Computed values

HSE06 predicts that Al1 In2 P3 (Cm) has a unit cell volume (Z = 2) of 248.4 Å³.

r2SCAN gives Au1 Cu2 Zn8 (Imm2) a conventional cell volume (Z = 2) of 310.6 Å³ and a volume per atom of 14.12 Å³.

MACE-MPA-0 (machine-learned potential) gives Ta4GeP3 (C2) a unit cell volume (16 atoms) of 257.5 Å³.

r2SCAN gives HfCoPd2 (P4/mmm) a unit cell volume (Z = 1) of 59.60 Å³ and a volume per atom of 14.90 Å³.

PBEsol gives Au4 Cu4 Sn1 (I4/m) a unit cell volume of 276.9 Å³ and a number of atoms in the cell of 18.

r2SCAN predicts that Ag1 Al1 Au4 Sc2 (R3̄m) has a unit cell volume (hexagonal axes) of 427.7 Å³, a number of atoms in the cell of 24 and a volume per atom of 17.82 Å³.

r2SCAN gives Ag2 Sb2 Sn1 (R3̄m) a unit-cell volume (hexagonal axes, 15 atoms) of 369.1 Å³.

r2SCAN predicts that MgPb3S4 (Pm-3m) has a conventional cell volume of 199.1 Å³ and a number of formula units Z of 1.

PBEsol gives HfZrB4 (P6/mmm) a cell volume V of 59.42 Å³ and a number of formula units Z of 1.

r2SCAN+D3(BJ) predicts that C1 I1 N1 (Pmmn) has a unit cell volume of 158.9 Å³ and a number of formula units Z of 2.

r2SCAN gives cubic VN a conventional cell volume of 71.36 Å³ and a number of formula units Z of 4.

r2SCAN gives Cs1 Li1 Si2 (I4̄2d) a cell volume of 1048 Å³ and a number of formula units Z of 8.

PET-OMat-S (machine-learned potential) gives Au3 Cu1 Pd2 Sn6 (C2/m) a unit cell volume of 527.9 Å³, a number of formula units Z of 2 and a volume per atom of 21.99 Å³.

r2SCAN gives δ-Ni2Al3 (P-3m1) a cell volume V of 67.57 Å³ and a number of atoms in the cell of 5.

PBEsol predicts that Mg1 Ti1 (R3̄m) has a volume of the unit cell (hexagonal axes) of 111.4 Å³ and a number of formula units Z of 3.

r2SCAN+rVV10 gives Al1 Cu1 Hf1 Ni1 (P3̄m1) a unit-cell volume (Z = 2) of 115.7 Å³ and a volume per atom of 14.47 Å³.

r2SCAN predicts that C5 Hg6 Zr6 (P6̄m2) has a unit cell volume of 601.1 Å³ and a number of formula units Z of 2.

r2SCAN+rVV10 predicts that ordered RaBr₀.₅Cl₁.₅ (P4̄m2) has a cell volume V (6 atoms) of 217.2 Å³ and a volume per atom of 36.20 Å³.

HSE06 predicts that B1 Ni2 Ru4 Ti2 (I4/mmm) has a unit cell volume of 222.8 Å³ and a number of atoms in the cell of 18.

r2SCAN predicts that F5 K1 Zr1 (I4̄m2) has a unit-cell volume of 295.7 Å³ and a number of atoms in the cell of 14.

r2SCAN+D3(BJ) predicts that At2 Mn1 (C2/m) has a volume of the unit cell (Z = 2) of 218.6 Å³ and a volume per atom of 36.43 Å³.

HSE06 predicts that K2 S1 Sn1 Te2 (P3m1) has a volume of the unit cell (6 atoms) of 196.1 Å³.

r2SCAN gives ordered CdTe₀.₅S₀.₅ (Cm) a unit cell volume (24 atoms) of 719.6 Å³ and a volume per atom of 29.98 Å³.

r2SCAN gives Al2 As1 Cu1 Se2 (I4̄m2) a unit-cell volume (12 atoms) of 264.4 Å³.

MACE-MPA-0 (machine-learned potential) gives ordered In₀.₄Al₀.₆N (R3m) a unit cell volume (hexagonal axes, 30 atoms) of 379.1 Å³.

PET-MAD-S 1.6 (machine-learned potential) predicts that CuCd2ScTe4 (I-42m) has a unit-cell volume (16 atoms) of 521.4 Å³.

r2SCAN+rVV10 gives Bi1 Dy1 Se4 Tl2 (P2/m) a volume of the conventional unit cell (8 atoms) of 232.1 Å³.

SevenNet-l3i5 (machine-learned potential) predicts that Sc4Ti3O12 (R-3) has a unit cell volume (hexagonal axes, 57 atoms) of 624.2 Å³ and a volume per atom of 10.95 Å³.

HSE06 predicts that Ba1 N1 O3 Re1 (P2₁/c) has a unit cell volume (24 atoms) of 438.0 Å³.

LDA predicts that Ga1 P1 has a unit cell volume of 159.6 Å³ and a number of atoms in the cell of 8.

PBEsol predicts that Ir3Al (I4/mcm) has a unit cell volume (Z = 4) of 222.5 Å³.

r2SCAN predicts that Ga1 H1 O2 (R3m) has a unit cell volume (hexagonal axes, Z = 3) of 105.6 Å³.